Simulation summary

Compound & Space group & Method & Remark & Result \\
\hline
Mn8O21 & P-1 & r2SCAN+U & - & m$_e$* (3° from [100]) 31 m_0 \\
rhombohedral ordered Ge$_{3.5}$Si$_{1.5}$C$_2$ & R3m, No. 160 & GGA-PBEsol & without LO-TO splitting & highest-frequency Γ mode without LO–TO splitting 891 cm⁻¹ \\
trigonal C4 Nb2 Ru1 W1 & P3m1, No. 156 & r²SCAN & - & density of states within about 0.2 eV of the Fermi energy 0.413 states/eV per atom \\
tetragonal Cu1 Li2 Sn2 & I4$_1$/amd, No. 141 & r²SCAN & - & Cu–Sn nearest-neighbor distance 2.62 Å; Li–Cu nearest-neighbor distance 2.65 Å \\
La4MnOS6 & P63mc & LDA & not the ground state & calculated largest gap near E$_F$ 1.142 eV; calculated E$_{gap}$ (HOMO-LUMO) 1.142 eV \\
BiCo2GaS6 & P21/m & r²SCAN & - & average atomic basin volume of bismuth from Bader analysis 21.4 Å3; average atomic basin volume of cobalt from Bader analysis 9.5 Å3; average atomic basin volume of gallium from Bader analysis 12.2 Å3; average atomic basin volume of sulfur from Bader analysis 22.2 Å3 \\
MgFeCo2C & C2/m & r²SCAN & - & maximum spin moment within an atomic sphere 2.13 Bohr magnetons \\
monoclinic Ba2 Ce1 O6 Th1 & P2$_1$/c, No. 14 & r²SCAN & - & hole effective mass along the b axis 1.3 m_0; hole band mass in a direction inclined at 7° to [100] 1.6 m_0; m$_h$ at 7° to the (001) plane normal 2.5 m_0 \\
orthorhombic Ag1 Cu1 Zn3 & Pnma, No. 62 & r²SCAN & - & electric field gradient V$_{zz}$ at Cu 1.23 ×10²¹ V/m²; Cu-site field-gradient asymmetry parameter 0.35; Cu quadrupolar coupling constant C$_Q$ (absolute value) 6.53 MHz; highest Cu NQR frequency 3.33 MHz; electric field gradient V$_{zz}$ at Ag 1.43 ×10²¹ V/m²; Ag-site field-gradient asymmetry parameter 0.05 \\
monoclinic Bi1 O3 Sr1 & P2$_1$/c, No. 14 & HSEsol & - & enthalpy of formation -1.87 eV atom⁻¹ \\
Fm-3m Au(100) on Pm-3m CsPbCl3(100) & - & r2SCAN+rVV10 with HSE06 band edges & this method failed a lab check: a barrier's change between two metals on one substrate & φ$_{Bp}$ 0.346 eV \\
VMoNiIr & Pmmm & r²SCAN & - & reflectance at a wavelength of 450 nm 64 %; reflectance at a wavelength of 550 nm 67 %; reflectance at a wavelength of 633 nm 65 %; reflectance at a wavelength of 650 nm 64 % \\